At the r2SCAN+rVV10 level, CdSbSe2Cl [Pnma] shows a compression modulus of 39 GPa.

According to DFT-r2SCAN, LaCu₇O₁₂ [Im-3] has a mean linear CTE at 300 K of 7.9 ppm/K, a mean coefficient of linear thermal expansion from 300 to 1000 K of 9.7 ppm/K, a fully quasi-harmonic thermal expansion coefficient at 300 K of 8.2 ppm/K, a Gruneisen constant at 300 K of 1.43, a (∂P/∂T)_V at 300 K of 4.6 MPa/K and a zero-point lattice expansion ΔV/V of 0.86 % of volume.

At the DFT-r2SCAN level, amorphous Be0.5Hf0.5O0.91N0.39 on monolayer MoS2 (remark: a learned potential made the glass; this method failed its lab check) shows a density ρ of the insulating film of 7.289 g/cm³ and an electronic contribution to the insulator's dielectric constant of 4.401.

According to HSE06 with spin–orbit coupling, antiperovskite Sc₃AlC has an undoped electrical conductivity over relaxation time at 300 K of 22 ×10¹⁸ per Ω m s, an undoped electrical conductivity over relaxation time at 600 K of 24 ×10¹⁸ per Ω m s and an undoped electrical conductivity over relaxation time at 900 K of 27 ×10¹⁸ per Ω m s.

According to r2SCAN+rVV10, C₁₄H₆AgN₇O₃ [Cm] has a n(N 2p) per atom summed over filled states of 3.2, a centroid of the occupied N 2p PDOS (E_VBM = 0) of -4.55 eV, a n(H 1s) per atom summed over filled states of 0.6 and a centroid of the occupied H 1s PDOS (E_VBM = 0) of -6.67 eV.

According to DFT-r2SCAN, HfTa₅Mn₆ [Cmmm] has a bare intraband plasma frequency ħω_p of 4.71 eV, a smallest eigenvalue of the unscreened plasma frequency tensor of 4.53 eV, a lowest plasmon energy of 22.01 eV, a solar-weighted absorptance of an optically thick sample of 44 %, a VLT (10 nm film) of 11 % and a hyperbolic bandwidth of 0.00 eV.

At the r2SCAN+U level, Na₂VCl₆ [P2₁/c] shows a ⟨q_Bader⟩(Na) of 0.90 e, a ⟨q_Bader⟩(V) of 1.95 e and a ⟨q_Bader⟩(Cl) of -0.62 e.

According to DFT-HSE06, Cr₂B₉P₁₃ [P3m1] has a computed energy gap of 0.00 eV.

At the DFT-HSE06 level, CuMnOSe [P4/nmm] shows a computed energy gap of 1.48 eV.

According to r2SCAN+rVV10, La₄SeS₃ [Pm-3m] has a CIELAB lightness of 61, a redness (a*) of 29, a CIELAB b* of 10 and a CIELAB chroma of 31.

At the DFT-PBEsol level, beta-Zn2V2O7 [C2/m] (+3.6% shear strain between [010] and [100]) (remark: doubtful: it relaxed to a cell whose proportions differ from the given one's by over 8%) shows a hole effective mass mh* harmonically averaged over directions of 2.437 m0, a strain energy Es of 1.056 meV atom⁻¹ and a shear component of the stress tensor of 0.760 GPa.

At the DFT-r2SCAN level, Ru3Al2Ge [Cmmm] shows a compression modulus of 231 GPa.

At the revPBE+D3 level, Be₃Al₂Si₆O₁₈ beryl (remark: of the electrons alone, at long wavelengths) shows an index of refraction of 1.59 and a n_max − n_min of 0.00431. As measured, it has a refractive index of 1.59 (beryl, at 589 nm, birefringent, single value) and a size of the birefringence of 0.006 (beryl, aquamarine and emerald).

At the r2SCAN+rVV10 shifted to the HSE06 gap level, K2LiPaS4 [P2/m] shows a long-wavelength refractive index of 2.18, an electronic dielectric constant of 4.75, a refractive index at 589 nm of 2.30, a zero-frequency electronic birefringence Δn(0) of 0.222, a refractive-index anisotropy at 589 nm of 0.275 and an Abbe's number of 11.

According to r2SCAN+rVV10 with HSE06 band edges, I41/amd TiO2(112) on Cmc21 Bi2GeO5(100) has a VBO (film − the substrate) of 0.16 eV.

At the r2SCAN shifted to the HSE06 gap level, LiTaSiO₅ [C2/c] shows a long-wavelength refractive index of 1.82, an electronic dielectric constant of 3.33, a refractive index at 589 nm of 1.86, a zero-frequency electronic birefringence Δn(0) of 0.086, a refractive-index anisotropy at 589 nm of 0.094 and an Abbe's number of 37.

At the DFT-r2SCAN level, Ba₂SrWO₆ [C2/m] shows a nearest-neighbour bond length d(W–O) of 1.93 Å, a nearest-neighbour bond length d(Sr–O) of 2.43 Å and a nearest-neighbour bond length d(Ba–O) of 2.69 Å.

According to Meep, on r2SCAN with the gap of HSE06, BaSr2MgSi2O8 [P-3m1] has a flat-lens zone efficiency η under 365 nm illumination of 34.7 %.

According to DFT-r2SCAN, Pd₆Au₅Bi [Immm] has a CIELAB lightness of 82, a redness (a*) of 1, a CIELAB b* of 5 and a CIELAB chroma of 5.

According to DFT-r2SCAN, half-Heusler FeZrTe (T = 600 K) has a lattice thermal conductivity (kL) of 11 W/mK, a kL (no isotope scattering) of 11 W/mK, a phonon thermal conductivity κph in grains of size 100 nm of 8.7 W/mK, a phonon thermal diffusivity Dph of 5.0 mm²/s, a heat capacity at constant volume (Cv) of 2.20 MJ/(m³ K) and a heat-capacity-weighted anharmonic phonon linewidth as a percentage of frequency of 1.3.

At the DFT-r2SCAN level, NiRhIr6 [P4/mmm] shows a density of electronic states at εF of 0.86 per eV per atom.

According to DFT-r2SCAN, CsCl-type AuMg (under biaxial strain of +2.25% in the (001) plane, other dimensions fixed) has a wavenumber of the lowest-lying optical phonon at the Brillouin zone centre (negative if imaginary) of 176.9 cm^-1.

At the DFT-r2SCAN level, MgZn3O4 [Cm] (at 600 K) shows a wavenumber below which modes carry 50% of the heat in a polycrystal with 100 nm grains of 93 cm^-1 and a wavenumber below which modes carry 90% of the heat in a polycrystal with 100 nm grains of 210 cm^-1.

According to DFT-r2SCAN, Ni₃VSe₂S₂ [Cmm2] has a magnetic moment at the Se site of 0.10 μB and a magnetic moment at the S site of 0.09 μB.